Computed values

Calculations on AgLa₄SiN in Cmcm with DFT-r2SCAN yield a −ε1/ε2 at 633 nm of 0.02, a solar absorptivity of the opaque material of 50 %, a fraction of daylight transmitted by a 10-nm-thick film of 33 %, a hyperbolic spectral bandwidth Δ(ħω) of 0.00 eV and an average imaginary part of the interband relative permittivity (800–2500 nm) of 29.